First-principles data

When Sr2RhC2 [P-3m1] is calculated with r²SCAN, the E_form is -0.3 eV atom⁻¹.
We ran r²SCAN on Sc3WFe8 [No. 160] and found that its B_0 is 137 GPa.
We ran r²SCAN on Cu2Al2SeS3 [No. 5] and found that its aa component of the lattice thermal conductivity tensor at 300 K (BTE with r2SCAN force constants) is 6.31 W/m-K, its r2SCAN lattice thermal conductivity κ_L in the b direction at 300 K from the phonon Boltzmann equation is 5.76 W/m-K, its κ_ph ∥ c (300 K, BTE, r2SCAN) is 6.21 W/m-K, its phonon mean free path at 50% cumulative lattice thermal conductivity at 300 K (BTE, r2SCAN) is 203.3 nm, its r2SCAN-BTE orientationally averaged lattice thermal conductivity at 300 K in the isotopically pure limit is 6.11 W/m-K and its four-phonon (4ph) share of scattering among the phonons responsible for heat transport at 300 K from the Peierls–Boltzmann equation in r2SCAN is 11.7 %.
We ran r²SCAN+SOC on SrIr3B2 [No. 191] and found that its density of states within about 0.2 eV of the Fermi energy is 0.156 states/eV per atom.
When 1T-ZrTe2 [P-3m1] (+2% uniaxial strain along [11-20]) is calculated with BEEF-vdW, the lowest q = 0 optical phonon frequency ν_opt (minus sign if imaginary) is 94.57 cm^-1.
When CaAgCu4 [No. 216] is calculated with N12, the density of states within about 0.4 eV of the Fermi energy is 0.399 states/eV per atom.
When ScAgTe2 [No. 164] is calculated with HSE, the calculated E_g^dir is 1.718 eV.
When RbBeP [No. 62] is calculated with r²SCAN+rVV10, the elastic constant C11 is 39.8 GPa, the elastic constant C12 is 2.9 GPa, the elastic constant C13 is 26.2 GPa, the elastic constant C22 is 140 GPa, the elastic constant C23 is 7.2 GPa and the elastic constant C33 is 44.0 GPa.
We ran r²SCAN+rVV10 on Rb3OCl [No. 62] and found that its m_e* is 0.40 m0.
We ran r²SCAN on Ti3Pd4As4 [I-42m] and found that its average volume per atom is 19 Å³ per atom.
We ran PBEsol+DMFT at 600 K with a fixed double counting on MnCoGa6 [Cmmm] (double counting: fixed, kelvin: 600) and found that its percentage of magnetic-ion-derived states at the poorer edge of the DMFT gap E_g, reported as 0 if E_g is zero or set by a wide band is 0.00 %.
When the neutral C vacancy in Zr3AlC [No. 63] (30-atom host supercell) is calculated with r²SCAN+SOC, the density of states within about 0.4 eV of the Fermi energy is 0.703 states/eV per atom.
We ran r²SCAN on Ni3AgSn2Bi [No. 8] and found that its E_form is 0.0 eV atom⁻¹.
We ran r²SCAN+rVV10 on coccinite (HgI2) and found that its electron density-of-states effective mass is 0.21 m0, its CB effective density of states at 300 K is 2.5e+18 cm⁻³, its gap to the next-higher conduction band is 1.09 eV, its m_h is 0.94 m0, its valence band DOS mass is 1.8 m0 and its effective valence band density of states (300 K) is 6e+19 cm⁻³. Experimentally, HgI2 (phase not stated) has a hole mass of 1.55 m_e (along c, polaron mass, at 5 K or lower, cyclotron resonance).
When SmCoGa5 [No. 123] is calculated with r²SCAN, the B_0 is 94 GPa.
When Rb4NaI5 [Immm] is calculated with GGA-PBEsol, the m_e* is 0.32 m0.
We ran r²SCAN+rVV10 on Cd3TeSe2 [No. 43] (temp. 300 K) and found that its wavenumber below which vibrational modes carry 50% of the heat current is 21 cm^-1 and its wavenumber below which vibrational modes carry 90% of the heat current is 61 cm^-1.
When CdBeSe2 [Pna21] is calculated with a model fitted to full electron-phonon transport (PBEsol, on bands fitted to HSE06's), the highest direction-averaged electron power factor (PF), modelled by a fit to full matrix elements is 5.3 μW/(cm K²).
When IrO2 [No. 205] is calculated with r²SCAN, the magnitude of the Ir spin magnetic moment with spin-orbit coupling is 0.20 Bohr magnetons and the total spin magnetic moment with spin-orbit coupling is 0.46 μB per formula unit.
We ran r²SCAN on Cs5AgF6 [No. 12] and found that its hull distance is 52 meV per atom, its cohesive energy is 3.50 eV atom⁻¹ and its mass per unit volume is 4.83 g/cm³.
When AsSe2 [No. 5] is calculated with r²SCAN+rVV10, the valence band DOS mass is 1.3 m0, the effective valence band density of states (300 K) is 3.5e+19 cm⁻³ and the energy offset between the first and second valence bands is 0.05 eV.
When the (100) face of Sr3Zr2O7 [No. 139] (terminated by Sr3Zr2O7 over Sr3Zr2O7, from the bulk band edges) is calculated with r²SCAN, the surface ionization potential (IP) is 4.6 eV.
We ran WC on Ba3PtO4 [No. 139] and found that its calculated E_g^dir is 1.698 eV.
We ran r²SCAN on AlVO4 [No. 186] (remark: has imaginary modes) and found that its maximum imaginary frequency in the phonon spectrum (given as negative) is -20 cm^-1, its maximum phonon wavenumber is 1085 cm^-1 and its highest long-wavelength LO phonon frequency ω_LO is 1083 cm^-1.